Simulation summary

ZrO₂ (zirconium oxide) (space group P4₂/nmc, #137), interstitial Ru, defect formation energy minimized over growth conditions / r2SCAN with HSE06 band edges (remark: further charges may be stable) / formation energy at the VBM for charge state +4: -6.31 eV / formation energy at the VBM for charge state +3: -4.62 eV / formation energy at the VBM for charge state +2: -2.35 eV / formation energy at the VBM for charge state +1: 2.00 eV
Li2O (space group Fm-3m), N on O's site, in the growth that favours it most / r2SCAN with HSE06 band edges / formation energy at the VBM for charge state +3: 0.88 eV / formation energy at the VBM for charge state +2: 0.20 eV / formation energy at the VBM for charge state +1: 0.12 eV / formation energy at the VBM for charge state 0: 1.33 eV / formation energy at the VBM for charge state -1: 4.43 eV
ordered Sc₂Se₀.₅S₂.₅ (space group C2/m, #12), Sc-site Zr, 4i site, fractional coordinates 0.18, 0, 0.12, growth regime where this defect forms most readily / r2SCAN with HSE06 band edges (remark: Its formation energy is below zero at every Fermi level, so either the crystal takes up this defect in bulk, or a competing phase that would limit it isn't listed) / formation energy at the VBM for charge state +1: -1.72 eV / formation energy at the VBM for charge state 0: -0.74 eV
BaSiN₂ (space group Cmce, #64), N-on-Si antisite, defect formation energy minimized over growth conditions / r2SCAN with HSE06 band edges / formation energy at the VBM for charge state +1: 4.92 eV
Sr₃Ba₃Sb₂N₂ (space group P6₃/mmc, #194), Sr vacancy defect, defect formation energy minimized over growth conditions / r2SCAN+rVV10 with HSE06 band edges (remark: further charges may be stable) / formation energy at the VBM for charge state 0: 2.80 eV / formation energy at the VBM for charge state -1: 2.81 eV / formation energy at the VBM for charge state -2: 2.83 eV
ThSrRb₂S₄ (space group P2/m, #10), Sr-site La, defect formation energy minimized over growth conditions / r2SCAN+rVV10 with HSE06 band edges (remark: further charges may be stable) / formation energy at the VBM for charge state +1: -2.79 eV / formation energy at the VBM for charge state 0: 0.09 eV
ordered In₀.₅Ga₀.₅N (space group Pmc2₁, #26), N-on-Ga antisite, in equilibrium with the host's decomposition products / r2SCAN with HSE06 band edges / formation energy at the VBM for charge state +1: 5.10 eV / formation energy at the VBM for charge state 0: 6.28 eV
CuLaTeS (space group P2₁/c, #14), Cu vacancy defect, defect formation energy minimized over growth conditions / r2SCAN with HSE06 band edges / formation energy at the VBM for charge state 0: 0.57 eV / formation energy at the VBM for charge state -1: 0.59 eV
Bi2O2(TeO3) (space group Aem2), interstitial H, in the growth that favours it most / r2SCAN+rVV10 with HSE06 band edges / formation energy at the VBM for charge state +1: -1.75 eV / formation energy at the VBM for charge state -1: 4.05 eV
Cs₂C₂O₄ (caesium oxalate) (space group P2₁/c, #14), interstitial H, defect formation energy minimized over growth conditions / r2SCAN with HSE06 band edges / formation energy at the VBM for charge state +1: -0.81 eV / formation energy at the VBM for charge state 0: 2.63 eV / formation energy at the VBM for charge state -1: 5.34 eV
Al₂K₃As₃ (space group P2₁/m, #11), Al self-interstitial, defect formation energy minimized over growth conditions / r2SCAN+rVV10 with HSE06 band edges / formation energy at the VBM for charge state +3: 0.94 eV / formation energy at the VBM for charge state +2: 1.13 eV / formation energy at the VBM for charge state +1: 1.66 eV / formation energy at the VBM for charge state 0: 2.88 eV / formation energy at the VBM for charge state -1: 4.47 eV
Ba₃Nb₂O₁₈P₄ (space group P1̄, #2), Ba-site K, 2i site, fractional coordinates 0.51, 0.77, 0.41, growth regime where this defect forms most readily / r2SCAN with HSE06 band edges (remark: further charges may be stable) / formation energy at the VBM for charge state 0: 1.23 eV / formation energy at the VBM for charge state -1: 2.81 eV